Simulation summary

r²SCAN with HSE06 band edges gives antisite N on the Al sublattice (NAl) in CuAu-ordered Ga₀.₅Al₀.₅N (at the chemical potential limit most favorable to the defect) a formation energy (charge +2, Fermi level at VBM) of 5.98 eV, a formation energy (charge +1, Fermi level at VBM) of 7.04 eV, a formation energy (charge 0, Fermi level at VBM) of 9.33 eV, a formation energy (charge -1, Fermi level at VBM) of 11.85 eV and a formation energy (charge -2, Fermi level at VBM) of 15.88 eV. r²SCAN with HSE06 band edges predicts that Sr-site Y (YSr) in SrCu₂O₄ (I4₁/a, #88) (μ_i fixed by the host's decomposition phases) (remark: further charges may be stable) has a formation energy (charge +1, Fermi level at VBM) of -1.74 eV. r²SCAN with HSE06 band edges gives O vacancy in Sr3W2O9 (C2/c) (site 8f at 0.16 0.01 0.41, in the growth that favours it most) (remark: further charges may be stable) a formation energy (charge +2, Fermi level at VBM) of -5.68 eV, a formation energy (charge +1, Fermi level at VBM) of -2.26 eV and a formation energy (charge 0, Fermi level at VBM) of 1.95 eV. r²SCAN+rVV10 with HSE06 band edges predicts that Cu-site Cr (CrCu) in TlCuThSe₃ (Cmcm, #63) (at the chemical potential limit most favorable to the defect) has a formation energy (charge +2, Fermi level at VBM) of 0.12 eV, a formation energy (charge +1, Fermi level at VBM) of 0.27 eV, a formation energy (charge 0, Fermi level at VBM) of 0.99 eV, a formation energy (charge -1, Fermi level at VBM) of 3.18 eV, a formation energy (charge -2, Fermi level at VBM) of 5.57 eV and a formation energy (charge -3, Fermi level at VBM) of 8.33 eV.